{"formula": "YCaLiBr6", "sg": "No. 163", "case": "substitutional magnesium on the lithium site, in the growth that favours it most", "xc": "r2SCAN+rVV10 with HSE06 band edges", "remark": "further charges may be stable", "formation energy with the Fermi level at midgap [eV]": -0.80}
{"formula": "Ca4Te2SeS", "sg": "No. 10", "xc": "r2SCAN+rVV10", "bulk modulus K [GPa]": 49}
{"formula": "Cr(IO3)(SeO3)", "sg": "P3", "xc": "r2SCAN+U, for one domain at 0 K", "absolute c-axis piezoelectric strain coefficient d33 [pC/N]": 35.1}
{"formula": "orthorhombic lanthanum orthotantalate", "case": "substitutional europium on the lanthanum site", "xc": "HSE06", "remark": "The perfect crystal gains by a distortion that a defect or a carrier set off in another calculation, so it is probably unstable at 0 K, and these numbers are for the undistorted form", "acceptor ionization energy (0/−) [eV]": 3.72, "(0/−) acceptor level below the conduction band [eV]": 1.25}
{"formula": "hexagonal barium dibromide", "sg": "No. 189", "case": "at 300 K", "xc": "r2SCAN+rVV10", "lattice thermal conductivity κL [W m-1 K-1]": 0.60, "κ_lat without phonon-isotope scattering [W m-1 K-1]": 0.60, "lattice thermal conductivity of a polycrystal with 100 nm grains [W m-1 K-1]": 0.54, "lattice component of thermal diffusivity [mm²/s]": 0.49, "volumetric heat capacity at constant volume [MJ/(m³ K)]": 1.22, "anharmonic phonon line width in % of frequency (heat-capacity-weighted average)": 5.4}
{"formula": "TiIr", "sg": "P4/mmm", "xc": "r²SCAN", "remark": "has imaginary modes", "frequency of the most unstable phonon mode [cm⁻¹]": -90, "upper limit of the phonon spectrum [cm⁻¹]": 352}
{"formula": "SrCaB5O9Cl·H2O", "sg": "No. 1", "xc": "r²SCAN", "remark": "signs depend on the cell's orientation", "d32 coefficient for second-harmonic generation [pm/V]": -0.39, "d16 coefficient for second-harmonic generation [pm/V]": 0.33, "d23 coefficient for second-harmonic generation [pm/V]": 0.14, "d14 coefficient for second-harmonic generation [pm/V]": 0.09}
{"formula": "PtBa2H6", "sg": "No. 64", "case": "p-type carriers", "xc": "r2SCAN + SOC", "thermopower at room temperature for a doping level of 1e+18 cm⁻³ [μV K⁻¹]": 738, "thermopower at room temperature for a doping level of 1e+19 cm⁻³ [μV K⁻¹]": 540, "thermopower at room temperature for a doping level of 1e+20 cm⁻³ [μV K⁻¹]": 340, "thermopower at room temperature for a doping level of 1e+21 cm⁻³ [μV K⁻¹]": 132}
{"formula": "BiInO3", "sg": "Pna21", "case": "Bi on In's site", "xc": "DD-RSH-CAM", "remark": "further charges may be stable", "(2+/0) transition level above the valence band [eV]": 1.71, "(2+/0) transition level below the conduction band [eV]": 3.09}
{"formula": "FeCo2Zn", "sg": "Fm-3m", "case": "double counting: fixed, bands: r2scan, kelvin: 600", "xc": "r2SCAN+DMFT at 600 K with a fixed double counting, paramagnetic", "paramagnetic DMFT band gap [eV]": 0.0, "largest long-lived local moment of the paramagnet along a single axis from dynamical mean-field theory [Bohr magnetons]": 2.46, "largest instantaneous local magnetic moment along one axis from DMFT [Bohr magnetons]": 2.70}
{"formula": "MgFeO(BO3)", "sg": "Pnma", "xc": "r2SCAN+U", "average volume per atom [Å³/atom]": 9.7}
{"formula": "PuBrF", "sg": "P4/nmm", "xc": "r2SCAN+U", "average volume per atom [Å³/atom]": 21.7}
{"formula": "ZnPtSr", "sg": "No. 189", "xc": "PET-OMat-S (machine-learned potential)", "formation energy from the elements [eV/atom]": -0.66}
{"formula": "CuTiO5Te", "sg": "No. 14", "xc": "r2SCAN+rVV10", "maximum local moment m_max [Bohr magnetons]": 0.66, "μ0M [T]": 0.00, "E(lowest non-FM order) − E(FM) [meV per magnetic atom]": -7.9}
{"formula": "zinc(II) oxide (ZnO)", "sg": "No. 186", "xc": "r²SCAN", "E_above_hull [meV atom⁻¹]": 6, "cohesive energy [eV/atom]": 3.79, "density [g/cm^3]": 5.73, "expt.": "ZnO (hexagonal, P63mc): cohesive energy = 3.7563 eV per atom (0 K), density = 5.7 g/cm³ (293 K)"}
{"formula": "Zr2N2Se", "sg": "No. 194", "xc": "r²SCAN", "electron occupation of the 4d subshell per zirconium atom": 2.1, "zirconium 4d band centre (filled states only, valence band top at zero) [eV]": -3.73, "electron occupation of the 2p subshell per nitrogen atom": 4.1, "nitrogen 2p band centre (filled states only, valence band top at zero) [eV]": -3.36, "electron occupation of the 4p subshell per selenium atom": 4.7, "selenium 4p band centre (filled states only, valence band top at zero) [eV]": -2.79}
{"formula": "layered lithium niobite", "case": "iron interstitial", "xc": "the study of a defect in HSE06 (with r2SCAN's lattice and size correction)", "HSE06 donor charge transition level below the conduction band minimum [eV]": 0.49, "HSE06 defect acceptor level above the VBM [eV]": 2.24, "deepest defect level from the nearest band edge (HSE06) [eV]": 1.08}
{"formula": "PtNi4Co3", "sg": "No. 187", "xc": "r²SCAN", "total magnetic moment per atom [μB/atom]": 1.16}
{"formula": "chalcopyrite lithium aluminum ditelluride", "case": "lithium vacancy defect", "xc": "r2SCAN+rVV10 with HSE06 band edges", "remark": "further charges may be stable", "zero-phonon energy for electron capture at a centre of charge 0 [eV]": 2.43, "lattice relaxation energy for electron capture by the 0 charge state [eV]": 0.27, "⟨ħω⟩ (e⁻ capture, initial q = 0) [meV]": 31, "HR factor S, lower limit (e⁻ capture, charge state 0)": 8.6, "classical CC-diagram barrier to nonradiative electron trapping by a defect of charge 0 [eV]": 4.44, "PL band maximum ħω_max for radiative capture of a CBM electron in charge state 0 [eV]": 2.17}
{"formula": "α-arsenic(III) selenide", "case": "p-type carriers", "xc": "HSE06 + SOC", "maximum power factor divided by relaxation time at room temperature [×10¹⁰ W/(m K² s)]": 10, "maximum power factor divided by relaxation time at 600 K [×10¹⁰ W/(m K² s)]": 21, "maximum power factor divided by relaxation time at 900 K [×10¹⁰ W/(m K² s)]": 29}
{"formula": "IrMgAs", "sg": "No. 189", "xc": "r²SCAN", "imaginary part of the interband dielectric function at 0.5 eV": 5.7, "imaginary part of the interband dielectric function at 0.75 eV": 8.2, "imaginary part of the interband dielectric function at 1 eV": 11, "imaginary part of the interband dielectric function at 1.25 eV": 13, "imaginary part of the interband dielectric function at 1.5 eV": 15, "imaginary part of the interband dielectric function at 2 eV": 14}
{"formula": "WC-type tantalum mononitride", "sg": "No. 187", "case": "palladium–vacancy pair moving on the tantalum sublattice", "xc": "r²SCAN", "E_mig within the (0 0 1) plane [eV]": 2.74, "highest saddle-point energy for solute jumps [eV]": 2.16, "upper-bound migration barrier for 3D percolation [eV]": 4.00}
{"formula": "Ag2CuPt", "sg": "No. 99", "xc": "r²SCAN", "bulk modulus K [GPa]": 144}
{"formula": "USc3Na4Te8", "sg": "No. 166", "xc": "r2SCAN+rVV10", "in-plane (ab) electron effective mass [mₑ]": 0.56, "effective electron mass in the c direction [mₑ]": 1.1}